Computed values

We ran PBEsol on GaP and found that its unit cell volume is 160.6 Å³ and its number of formula units Z is 4.
When monoclinic Rh3YAs2 (No. 12) is calculated with r2SCAN, the unit cell volume is 600.5 Å³ and the number of formula units Z is 6.
We ran MACE-MPA-0 (machine-learned potential) on monoclinic LiSb3O8 (No. 14) and found that its unit cell volume is 553.7 Å³ and its number of formula units Z is 4.
We ran r2SCAN on monoclinic Bi2Ga3In8 (No. 12) and found that its unit cell volume is 684.1 Å³, its number of atoms in the cell is 26 and its volume per atom is 26.31 Å³.
We ran HSE06 on orthorhombic AgLaSrS2Se (No. 63) and found that its unit cell volume is 635.0 Å³ and its number of atoms in the cell is 24.
When rhombohedral SnSc2S (No. 166) is calculated with PBEsol, the unit cell volume (hexagonal axes) is 240.4 Å³, the number of atoms in the cell is 12 and the volume per atom is 20.03 Å³.
We ran r2SCAN on monoclinic In3CdMgCu3Si4S16 (No. 7) and found that its unit cell volume (Z = 2) is 1244 Å³ and its volume per atom is 22.22 Å³.
When AgCuZnSiTe4 (I-4) is calculated with PET-MAD-S 1.6 (machine-learned potential), the unit cell volume is 452.3 Å³ and the number of atoms in the cell is 16.
When ferroelectric orthorhombic ZrO2 is calculated with r2SCAN, the unit cell volume is 136.7 Å³ and the number of atoms in the cell is 12.
We ran r2SCAN on V4GaAl4 (I4/mmm) and found that its unit cell volume (Z = 2) is 264.2 Å³.
When orthorhombic Ni3CoPd2Ir2Si4 (No. 25) is calculated with SevenNet-0 (machine-learned potential), the unit cell volume is 151.0 Å³, the number of formula units Z is 1 and the volume per atom is 12.58 Å³.
We ran r2SCAN on tetragonal IrPdBiO6 (No. 102) and found that its unit cell volume (Z = 2) is 218.5 Å³.
When rhombohedral ordered LiI0.5Br0.5 (No. 166) is calculated with r²SCAN+D4, the unit cell volume (hexagonal axes) is 283.1 Å³, the number of atoms in the cell is 12 and the volume per atom is 23.59 Å³.
We ran MACE-MPA-0 (machine-learned potential) on monoclinic PuNaKCl6 (No. 8) and found that its unit cell volume (18 atoms) is 608.6 Å³.
We ran r2SCAN on orthorhombic In2PtEu (No. 63) and found that its unit cell volume (Z = 4) is 376.2 Å³.
When rhombohedral TaNaAs2 (No. 166) is calculated with PBEsol (remark: doubtful: it relaxed to a cell whose proportions differ from the given one's by over 8%), the unit cell volume (hexagonal axes) is 243.1 Å³ and the number of formula units Z is 3.
When orthorhombic AlLi2Na3Si2O8 (No. 64) is calculated with r2SCAN, the unit cell volume is 1457 Å³, the number of atoms in the cell is 128 and the volume per atom is 11.38 Å³.
When C49 HfGe2 is calculated with PET-OMat-S (machine-learned potential), the unit cell volume (12 atoms) is 217.2 Å³.
When orthorhombic Ni3PtSi4 (No. 36) is calculated with PET-OMAD-S (machine-learned potential), the unit cell volume (Z = 4) is 405.0 Å³.
When orthorhombic Dy2Ba3P4S16 (No. 60) is calculated with HSE06+D3, the unit cell volume (Z = 4) is 2366 Å³.
When KGaH2 (Cmcm) is calculated with r2SCAN, the unit cell volume is 287.9 Å³ and the number of formula units Z is 4.
When SiGe (P3m1) is calculated with Tersoff (force field), the unit cell volume is 170.2 Å³ and the number of formula units Z is 4.
We ran PBE+U on rhombohedral V3NiKO9 (No. 146) and found that its unit cell volume (hexagonal axes, Z = 3) is 769.4 Å³.
We ran r2SCAN on triclinic BiLaCaBaO6 (No. 2) and found that its unit cell volume (Z = 2) is 320.8 Å³.
When orthorhombic MoYO3 (No. 62) is calculated with r²SCAN+U, the unit cell volume is 247.4 Å³ and the number of formula units Z is 4.
We ran r2SCAN on orthorhombic InBaSb (No. 36) and found that its unit cell volume is 455.7 Å³ and its number of atoms in the cell is 12.
We ran PET-OMat-S (machine-learned potential) on orthorhombic Cu2PrB2 (No. 69) and found that its unit cell volume (Z = 4) is 261.0 Å³ and its volume per atom is 13.05 Å³.
We ran PBE+D3(BJ) on orthorhombic Sb2CO5 (No. 44) and found that its unit cell volume (16 atoms) is 208.6 Å³ and its volume per atom is 13.04 Å³.
When rhombohedral PtHgF6 (No. 148) is calculated with r2SCAN, the unit cell volume (hexagonal axes) is 301.2 Å³, the number of atoms in the cell is 24 and the volume per atom is 12.55 Å³.
When Rb2AgTaS4 (Fddd) is calculated with r²SCAN+rVV10, the unit cell volume is 1855 Å³ and the number of formula units Z is 8.
We ran SevenNet-0+D3(BJ) (machine-learned potential) on As4O2Se3S (Cm) and found that its unit cell volume is 409.2 Å³, its number of atoms in the cell is 20 and its volume per atom is 20.46 Å³.
We ran r2SCAN on orthorhombic Sn5Co2La4 (No. 38) and found that its unit cell volume is 629.9 Å³ and its number of atoms in the cell is 22.